When a cubic LiCl (100)/chalcopyrite AgAlTe2 (103) junction is calculated with r²SCAN+rVV10, the work of separation is 0.172 J/m², the shortest distance across is 2.23 Å and the interface dipole is -0.927 eV.

We ran r2SCAN on Y2Ni2Ge3 in Cmcm and found that its absorption of a small sphere in water (400 to 700 nm) is 13 μm²/μm³ and its absorption of a small sphere in water (700 to 1350 nm) is 5.2 μm²/μm³.

We ran PBEsol on CdSn2Se2Te in P3m1 and found that its density of states within about 0.2 eV of the Fermi level is 0.059 states/eV per atom.

When BaSrPt8B2 in P6/mmm is calculated with r2SCAN, the resistivity times mean free path along worst axis is 23.8 ×10⁻¹⁶ Ω m².